1. 2H-barium cobaltite [P6_3/mmc]: r2SCAN+U E above hull 0.0 meV atom⁻¹, theoretical density 6.13 g cm⁻³ [observed: density 6.1 g/cm³ (BaNiO3 type)]
2. Fr2MnBr5 [I4mm]: r2SCAN+U+rVV10 E above hull 46 meV atom⁻¹, theoretical density 4.82 g cm⁻³, ΔHf (incl. SOC) -1.481 eV per atom
3. SrY2RhO6 [P21/c]: DFT-r2SCAN E above hull 139 meV atom⁻¹, E_coh per atom 5.98 eV per atom, theoretical density 5.65 g cm⁻³
4. Rb2KPuF6 [P2_1/c]: DFT-r2SCAN E above hull 29 meV atom⁻¹, E_coh per atom 4.50 eV per atom, theoretical density 4.54 g cm⁻³, ΔHf (incl. SOC) -3.398 eV per atom
5. C21H40N8O11 [P1]: r2SCAN+rVV10 E above hull 109 meV atom⁻¹, E_coh per atom 4.52 eV per atom, theoretical density 1.45 g cm⁻³
6. Rb2MoIBr5 [I4mm]: r2SCAN+U+rVV10 E above hull 65 meV atom⁻¹, theoretical density 4.36 g cm⁻³, ΔHf (incl. SOC) -1.248 eV per atom
7. K8CmO6 [R-3]: DFT-r2SCAN E above hull 71 meV atom⁻¹, E_coh per atom 3.39 eV per atom, theoretical density 3.89 g cm⁻³, total moment μ_tot 6 μB per formula unit, ΔHf (incl. SOC) -1.558 eV per atom
8. CdCrO4 [Cmcm]: DFT-r2SCAN E above hull 0.0 meV atom⁻¹, E_coh per atom 4.36 eV per atom, theoretical density 4.41 g cm⁻³ [observed: density 4.5 g/cm³ (orthorhombic, 298 K)]
9. AgCuPO4 [I-4]: r2SCAN+U E above hull 36 meV atom⁻¹, theoretical density 4.88 g cm⁻³
10. K3Np2O5F2 [I4/mmm]: DFT-r2SCAN E above hull 67 meV atom⁻¹, E_coh per atom 5.36 eV per atom, theoretical density 5.63 g cm⁻³, ΔHf (incl. SOC) -3.102 eV per atom
11. KLa2GaO5 [I4/mcm]: DFT-r2SCAN E above hull 37 meV atom⁻¹, E_coh per atom 5.78 eV per atom, theoretical density 5.68 g cm⁻³
12. BaTb2PdO5 [P4/mbm]: DFT-r2SCAN (remark: 4f levels left out) E above hull 0.0 meV atom⁻¹, theoretical density 8.48 g cm⁻³